Calculated properties

Compound	Symmetry	Method	Energy of the lowest opposite-spin conduction state above the conduction band minimum [eV]	Splitting between the lowest and next conduction bands at the conduction band minimum [eV]	Closest approach in energy of the top valence band to the next lower band around the VBM [eV]	Effective hole mass m<sub>h</sub>* along the direction of smallest mass [m_e]	Largest principal effective mass of holes [m_e]	Splitting between the spin-up and spin-down valence band maxima [eV]
MgAl<sub>2</sub>SiN<sub>4</sub>	I-42m	a calculation of effective masses (r2SCAN on HSE06's structure, without spin-orbit coupling)	0.00	0.94	0.22	1.98	2.89	0.00